Simulation summary

MACE-MPA-0 (machine-learned potential) gives SrIn2Se4 (space group I422) a cell volume (14 atoms) of 425.3 Å³. r2SCAN meta-GGA gives Ac<sub>2</sub>Ge<sub>3</sub>O<sub>9</sub> (space group I23, cubic) a unit cell volume (56 atoms) of 740.3 Å³. PET-OMAD-S (machine-learned potential) predicts that NbGeW2Si2 (space group Amm2) has a conventional cell volume (Z = 2) of 178.3 Å³. PET-OMat-S (machine-learned potential) predicts that RuPd<sub>2</sub>NiSi<sub>8</sub> (space group Cm, monoclinic) has a cell volume (24 atoms) of 364.2 Å³. GGA-PBE predicts that LaFeNi4 (space group Cmmm) has a volume of the conventional unit cell (Z = 2) of 176.5 Å³. GGA-PBE gives TaSi<sub>5</sub>C<sub>5</sub>Sn (space group Cm, monoclinic) a volume of the unit cell of 315.3 Å³, a number of atoms in the cell of 24 and a volume per atom of 13.14 Å³. r2SCAN+rVV10 predicts that palladium tetrachloride (PdCl<sub>4</sub>) (space group C2/c, monoclinic) has a cell volume V (Z = 4) of 460.2 Å³ and a volume per atom of 23.01 Å³. HSE06+D3 gives BeAt<sub>2</sub> (space group C2/c, monoclinic) a conventional cell volume of 472.7 Å³, a number of atoms in the cell of 12 and a volume per atom of 39.39 Å³. r2SCAN+U gives ZnCoF<sub>4</sub> (space group C2/c, monoclinic) a volume of the unit cell (24 atoms) of 261.6 Å³ and a volume per atom of 10.90 Å³. r2SCAN+rVV10 predicts that Rh2S3 (space group Pbcn) has a unit cell volume (20 atoms) of 312.2 Å³. HISS gives PdTeSe (space group P3m1, trigonal) a volume of the conventional unit cell (Z = 1) of 65.84 Å³. MACE-MPA-0 (machine-learned potential) gives Sb<sub>5</sub>Al<sub>2</sub>P<sub>2</sub>As<sub>5</sub> (space group R3m, rhombohedral) a volume of the unit cell (hexagonal axes) of 1313 Å³ and a number of formula units Z of 3. r2SCAN meta-GGA predicts that Fe<sub>2</sub>VGe (space group Fm-3m, cubic) has a cell volume of 190.1 Å³, a number of atoms in the cell of 16 and a volume per atom of 11.88 Å³. DFT-LDA gives InGa<sub>2</sub>AlAs<sub>4</sub> (space group I-4, tetragonal) a unit cell volume of 373.6 Å³ and a number of atoms in the cell of 16. r2SCAN meta-GGA predicts that GaAlSb<sub>2</sub> (space group P-4m2, tetragonal) has a unit-cell volume of 116.6 Å³ and a number of atoms in the cell of 4. r2SCAN meta-GGA predicts that BaTa<sub>5</sub>O<sub>8</sub> (space group P4/m, tetragonal) has a unit cell volume (14 atoms) of 179.6 Å³ and a volume per atom of 12.83 Å³. r2SCAN meta-GGA predicts that Ba<sub>2</sub>Mg<sub>6</sub>PdGa (space group R-3m, rhombohedral) has a unit cell volume (hexagonal axes, 30 atoms) of 847.2 Å³. GGA-PBEsol gives MgIn<sub>2</sub> (space group C2/c, monoclinic) a volume of the unit cell of 284.2 Å³ and a number of formula units Z of 4. r2SCANh predicts that BeScAlS<sub>4</sub> (space group P2<sub>1</sub>/c, monoclinic) has a unit cell volume (Z = 4) of 554.7 Å³. GGA-PBEsol gives PbMgAsO<sub>4</sub>Cl (space group C2/c, monoclinic) a cell volume V of 508.4 Å³ and a number of formula units Z of 4. DFT-LDA predicts that PbZnSe<sub>2</sub> (space group P3m1, trigonal) has a volume of the unit cell (4 atoms) of 112.0 Å³ and a volume per atom of 28.01 Å³. PET-OMat-S (machine-learned potential) predicts that Ga<sub>2</sub>AlN<sub>3</sub> (space group Imm2, orthorhombic) has a volume of the unit cell of 136.4 Å³, a number of atoms in the cell of 12 and a volume per atom of 11.37 Å³. r2SCAN+rVV10 predicts that PbBr2 (space group P3m1) has a cell volume V of 316.3 Å³ and a number of formula units Z of 3. SevenNet-l3i5 (machine-learned potential) gives chalcopyrite silver gallium sulfide (space group I-42d, tetragonal) a cell volume V of 355.1 Å³ and a number of atoms in the cell of 16. AM05 predicts that Y<sub>2</sub>ScInN<sub>4</sub> (space group I4/mmm, tetragonal) has a unit cell volume of 213.0 Å³ and a number of formula units Z of 2. r2SCAN+D3(BJ) gives 1T-niobium ditelluride a volume of the unit cell of 80.56 Å³ and a number of formula units Z of 1. GGA-PBEsol predicts that TaRh (space group R-3m, rhombohedral) has a cell volume (hexagonal axes) of 93.39 Å³ and a number of atoms in the cell of 6. DFT-LDA predicts that CoPd (space group Pm-3m) has a cell volume V (Z = 1) of 24.92 Å³ and a volume per atom of 12.46 Å³. GGA-PBEsol predicts that Ga<sub>3</sub>AlAs<sub>4</sub> (space group Amm2, orthorhombic) has a cell volume V of 363.3 Å³ and a number of formula units Z of 2. r2SCAN meta-GGA predicts that CaMgCo2N2 (space group P-4m2) has a unit-cell volume (6 atoms) of 80.82 Å³ and a volume per atom of 13.47 Å³. SG4 gives ScZr<sub>2</sub>HgN (space group P4/mmm, tetragonal) a volume of the unit cell of 86.83 Å³, a number of atoms in the cell of 5 and a volume per atom of 17.37 Å³. SevenNet-l3i5 (machine-learned potential) predicts that PbOsF<sub>6</sub> (space group R-3, rhombohedral) has a unit cell volume (hexagonal axes, Z = 3) of 332.4 Å³.